Calculated properties

Formula, Space group, Method, Result
CuO, "P4_2/mmc, No. 131", vdW-DF3-opt2, unit cell volume (4 atoms) 43.55 Å³; volume per atom 10.89 Å³
Sn5S2SeTe2, "R-3m, No. 166", optPBE-vdW, "conventional cell volume (hexagonal axes, 30 atoms) 874.1 Å³; volume per atom 29.14 Å³"
Sr2AsCl, "R-3m, No. 166", DFT (LDA), cell volume (hexagonal axes) 345.1 Å³; number of formula units Z 3; volume per atom 28.76 Å³
NaBi, "P6_3/mmc, No. 194", PET-MAD-S 1.6 (machine-learned potential), unit cell volume (4 atoms) 121.6 Å³; volume per atom 30.41 Å³
YV8Ni4, "I4/mmm, No. 139", DFT-PBE, volume of the unit cell (Z = 2) 361.1 Å³
Ga6(BO3)5F3, "P6_3/m, No. 176", DFT (r2SCAN), volume of the conventional unit cell (58 atoms) 562.0 Å³; volume per atom 9.690 Å³
Sn3SiGe2, Imm2, GFN1-xTB (tight binding), conventional cell volume 337.7 Å³; number of atoms in the cell 12
CuMnOSe, "Pmmn, No. 59", r2SCAN+rVV10, cell volume V 118.3 Å³; number of atoms in the cell 8
Fe4Co3Ni, "Pmmm, No. 47", DFT (r2SCAN), unit cell volume (Z = 1) 91.26 Å³
CaZnO2, "P3_121, No. 152", rigid-ion Morse (force field), unit cell volume (12 atoms) 166.6 Å³
CrTi2NbN4, "Cmmm, No. 65", DFT (r2SCAN), unit-cell volume 154.7 Å³; number of formula units Z 2
GaAlP2, "R3m, No. 160", DFT-PBEsol, unit cell volume (hexagonal axes) 243.5 Å³; number of formula units Z 3; volume per atom 20.29 Å³
NbMoO5(OH), "P2_1, No. 4", DFT (r2SCAN), cell volume V (18 atoms) 221.6 Å³
Co3NiCu6, "C2, No. 5", DFT-PBEsol, conventional cell volume 218.5 Å³; number of atoms in the cell 20; volume per atom 10.93 Å³
PbAl2O4, "Ama2, No. 40", DFT (r2SCAN), conventional cell volume 398.2 Å³; number of formula units Z 4; volume per atom 14.22 Å³
La2RhIr3Si4, "P-4m2, No. 115", DFT (r2SCAN), volume of the conventional unit cell 176.5 Å³; number of atoms in the cell 10
Zr4Au4AlGa3, P-43m, DFT-PBEsol, cell volume (12 atoms) 242.0 Å³
HfTiHg, "P4/nmm, No. 129", PET-OMAD-S (machine-learned potential), cell volume V (Z = 2) 116.1 Å³
InS, "I4/mmm, No. 139", SCAN, volume of the conventional unit cell 177.1 Å³; number of formula units Z 4
Bi13O20, I23, hybrid DFT (HSE06), cell volume V 1109 Å³; number of atoms in the cell 66
Hg8SeTe7, P-4m2, DFT (r2SCAN), cell volume V 555.7 Å³; number of formula units Z 1
Mg6ZnBi, "Amm2, No. 38", DFT (r2SCAN), conventional cell volume (16 atoms) 357.3 Å³
Al5InGa2Sb4As4, "P1, No. 1", DFT (r2SCAN), unit-cell volume 436.6 Å³; number of atoms in the cell 16; volume per atom 27.29 Å³
CeAsSb, "P4/nmm, No. 129", HSE12s+SOC, unit cell volume 147.2 Å³; number of atoms in the cell 6